DFT results

Crystal, Symmetry, Functional, Result
MgCoNi₂C, P4/mmm, DFT (LDA), cell volume V 51.47 Å³; number of atoms in the cell 5
Ba2CaF6, Immm, WC, cell volume V (Z = 2) 312.8 Å³
ordered Mg₀.₂₅Cd₀.₇₅O, P3m1, AM05, cell volume V (8 atoms) 123.5 Å³
Sr₃In₃Sn₂GeH₃, R3, PET-OMAD-S+D3(BJ) (machine-learned potential), "cell volume V (hexagonal axes, Z = 3) 778.7 Å³; volume per atom 21.63 Å³"
Mg₆ZnCd₃O₁₀, Pm, DFT-PBE, cell volume V 217.0 Å³; number of formula units Z 1; volume per atom 10.85 Å³
CsTl2Fe3O6, P321, r2SCAN+rVV10, cell volume V 397.2 Å³; number of atoms in the cell 24
NaAg₂VS₃Se, Cm, DFT-r2SCAN, cell volume V 498.5 Å³; number of formula units Z 2
B1 HfN, -, DFT-r2SCAN, cell volume V (Z = 4) 91.82 Å³
Cs₅MnO₄, P1̄, DFT-r2SCAN, cell volume V 543.2 Å³; number of formula units Z 2; volume per atom 27.16 Å³
Rb₅KO₂Te, P4/mmm, SevenNet-l3i5 (machine-learned potential), cell volume V (Z = 1) 354.5 Å³
Ti3Sn, Cmcm, PET-OMAD-S (machine-learned potential), cell volume V (16 atoms) 277.6 Å³
Sr₂GaUO₆, P2₁/c, r2SCAN+U, cell volume V (20 atoms) 271.0 Å³
BiGeSbO₆, P312, DFT-r2SCAN, cell volume V (9 atoms) 114.8 Å³
ZrI₂, P1̄, r2SCAN+D3, cell volume V 591.7 Å³; number of formula units Z 6
PbZrS₃, Pnma, PET-OMAD-S+D3(BJ) (machine-learned potential), cell volume V (20 atoms) 428.1 Å³; volume per atom 21.41 Å³
Sc₃TiN₃, Cm, DFT-PBEsol, cell volume V 172.2 Å³; number of formula units Z 2; volume per atom 12.30 Å³
SrHfO3, R-3c, MACE-MPA-0 (machine-learned potential), cell volume V (hexagonal axes) 418.6 Å³; number of atoms in the cell 30
rock-salt TiB, Fm3̄m, DFT-PBE, cell volume V 93.03 Å³; number of formula units Z 4; volume per atom 11.63 Å³
Cd₄SSe₂Te, Cm, Stillinger-Weber (force field), cell volume V 454.2 Å³; number of formula units Z 2; volume per atom 28.39 Å³
Ba5P2O, Pnma, r2SCAN+rVV10, cell volume V (Z = 4) 1194 Å³
Zr5Sn3, P63/mcm, DFT-r2SCAN, cell volume V 364.5 Å³; number of atoms in the cell 16
LaPo, Fm-3m, BEEF-vdW, cell volume V (Z = 4) 299.6 Å³
w-BN, -, DFT (LDA), cell volume V 23.02 Å³; number of formula units Z 2
Mn2Ni4HgSi, R-3m, SevenNet-l3i5 (machine-learned potential), cell volume V (hexagonal axes) 305.3 Å³; number of atoms in the cell 24